Calculated properties

At the r2SCAN level, Fe5 Ga1 Zn2 [I4/mmm] shows a product of resistivity and electron mean free path along the least favourable axis of 13.5 ×10⁻¹⁶ Ω m² and a spin polarization P of the electric current of 56 %.

According to r2SCAN, Ag1 Cu4 Sn1 [F-43m] has a total DOS at the Fermi energy calculated with SOC of 0.38 per eV per atom.

According to r2SCAN, Pt4 Rh1 Ru4 [I4/mmm] has a n(Ru 4d) per atom summed over filled states of 7.1, a Ru 4d-band center vs. EF (occupied states) of -3.30 eV, a n(Rh 4d) per atom summed over filled states of 8.2, a Rh 4d-band center vs. EF (occupied states) of -2.85 eV, a n(Pt 5d) per atom summed over filled states of 8.8 and a Pt 5d-band center vs. EF (occupied states) of -4.13 eV.

According to r²SCAN+U, Bi1 Mn2 O6 Tl1 [R3] has a formation energy relative to the convex hull of 83 meV per atom, a ρ of 8.56 g/cc and a formation energy with SOC of -1.474 eV atom⁻¹.